formula	method	remark	vibrational thermal conductivity at 300 K [W/(m K)]
amorphous Fe84B11Co5	r2SCAN	a learned potential made the glass; this method failed its lab check	0.94